DFT results

Task: estimate the r2SCAN meta-GGA result for Co1 In1 Ir1 Sc1 (F-43m).
Answer: D(E) averaged from about 0.2 eV below to about 0.2 eV above EF 0.369 states/eV per atom and Fermi velocity averaged over the Fermi surface 2.867 10⁵ m/s

Task: estimate the r2SCAN meta-GGA result for Ag2 Al6 Cu1 Ni1 (Amm2) (remark: doubtful).
Answer: D(E) averaged from about 0.2 eV below to about 0.2 eV above EF 0.235 states/eV per atom

Q: What does r2SCAN meta-GGA give for Ba1 Ca2 Sr1 Zn1 (P4/mmm)?
A: The D(E) averaged from about 0.2 eV below to about 0.2 eV above EF is 1.232 states/eV per atom, the Drude ħω_p (rms average over x, y and z) is 2.560 eV, the in-plane Drude plasma frequency is 2.566 eV, the unscreened plasma frequency along c is 2.546 eV, the product of resistivity and electron mean free path, averaged over directions is 23.32 10⁻¹⁶ Ω m² and the ρ0λ within the basal plane is 24.56 10⁻¹⁶ Ω m².

Q: What does DFT-LDA give for Co2 Fe1 Ga1 (Fm-3m)?
A: The D(E) averaged from about 0.2 eV below to about 0.2 eV above EF is 0.329 states/eV per atom, the Fermi velocity averaged over the Fermi surface is 5.436 10⁵ m/s, the spin polarization near the Fermi level is 32.43 % and the highest spin magnetic moment among all atomic sites is 2.874 μB.

Task: estimate the DFT-LDA result for Ni2 Ru1 W1 (I4/mmm).
Answer: D(E) averaged from about 0.2 eV below to about 0.2 eV above EF 1.043 states/eV per atom and energy difference ΔE with respect to the I-4m2 phase 27.69 meV/atom

Task: estimate the rSCAN result for 1T-ZrTe2 (P-3m1) (under uniaxial strain of +1.6% in the [1-100] direction, other dimensions fixed).
Answer: D(E) averaged from about 0.2 eV below to about 0.2 eV above EF 0.219 states/eV per atom and Fermi velocity averaged over the Fermi surface 3.686 10⁵ m/s

Q: What does TM give for MoFe4Au (F-43m) (-2% biaxial strain in the (001) plane) (remark: doubtful)?
A: The D(E) averaged from about 0.2 eV below to about 0.2 eV above EF is 0.728 states/eV per atom, the spin polarization near the Fermi level is -1.11 % and the highest spin magnetic moment among all atomic sites is 1.801 μB.

Q: What does DFT-LDA give for ZrTiAg (I4mm) (-2% uniaxial strain along [100])?
A: The D(E) averaged from about 0.2 eV below to about 0.2 eV above EF is 0.854 states/eV per atom and the Fermi velocity averaged over the Fermi surface is 2.941 10⁵ m/s.

Q: What does TPSS give for C1 Hf2 N2 Zr1 (P3m1)?
A: The D(E) averaged from about 0.2 eV below to about 0.2 eV above EF is 0.270 states/eV per atom.

Task: estimate the DFT-LDA result for MgLaCu2Al (I-4m2).
Answer: D(E) averaged from about 0.2 eV below to about 0.2 eV above EF 0.787 states/eV per atom

Task: estimate the HSE06 hybrid DFT result for Cu1 Pd4 Sn1(010) surface (C2/m) (thickness t = 8.6 Å).
Answer: D(E) averaged from about 0.2 eV below to about 0.2 eV above EF 0.294 states/eV per atom

Task: estimate the HSEsol result for the (100) surface of Mg5Zn4 (I4/mmm) (17.5 Å film).
Answer: D(E) averaged from about 0.2 eV below to about 0.2 eV above EF 0.343 states/eV per atom

Q: What does AM05 give for C3 Cr2 Y2 (C2/m)?
A: The D(E) averaged from about 0.2 eV below to about 0.2 eV above EF is 0.661 states/eV per atom.

Task: estimate the r2SCAN+D3(BJ) result for Pt5 Sn1 (P-62m).
Answer: D(E) averaged from about 0.2 eV below to about 0.2 eV above EF 0.713 states/eV per atom

Q: What does HSE06 hybrid DFT give for L12 PdCu3?
A: The D(E) averaged from about 0.2 eV below to about 0.2 eV above EF is 0.278 states/eV per atom and the Fermi velocity averaged over the Fermi surface is 9.321 10⁵ m/s.

Q: What does DFT (PBEsol) give for Ge1 Mg2 Se6 Ti1 (R3)?
A: The D(E) averaged from about 0.2 eV below to about 0.2 eV above EF is 0.145 states/eV per atom, the G_VRH is 19.19 GPa, the E_Hill is 52.25 GPa, the elastic tensor component C11 is 94.11 GPa, the elastic tensor component C12 is 63.30 GPa and the elastic tensor component C13 is 41.93 GPa.

Task: estimate the HSE06 hybrid DFT result for Br6 Rb2 Ta1 (Fm-3m).
Answer: D(E) averaged from about 0.2 eV below to about 0.2 eV above EF 0.987 states/eV per atom

Q: What does rVV10 give for Ag2LaPtGa (I4mm)?
A: The D(E) averaged from about 0.2 eV below to about 0.2 eV above EF is 0.396 states/eV per atom.

Q: What does r2SCAN+rVV10 give for C1 Ge4 Sn1 (I-4m2) (at p = 2 GPa)?
A: The D(E) averaged from about 0.2 eV below to about 0.2 eV above EF is 0.170 states/eV per atom.

Task: estimate the DFT-LDA result for Al1 O4 W1 (Cmmm) (-3% [001] uniaxial strain).
Answer: D(E) averaged from about 0.2 eV below to about 0.2 eV above EF 0.208 states/eV per atom

Q: What does HSE06 hybrid DFT give for Al3 Fe1 Sn2 Y3 (P-62m)?
A: The D(E) averaged from about 0.2 eV below to about 0.2 eV above EF is 0.172 states/eV per atom.

Q: What does r2SCAN+SOC give for Ge1 Sc2 Te1 (P63/mmc)?
A: The D(E) averaged from about 0.2 eV below to about 0.2 eV above EF is 0.159 states/eV per atom.

Q: What does DFT (PBEsol) give for Ga1 Rh8 (I4/mmm) (at the lattice parameters of Mn8Ga)?
A: The D(E) averaged from about 0.2 eV below to about 0.2 eV above EF is 1.071 states/eV per atom.

Task: estimate the OFR2 result for Al3 Ir2 Rh1 Zr3 (P-62m).
Answer: D(E) averaged from about 0.2 eV below to about 0.2 eV above EF 0.523 states/eV per atom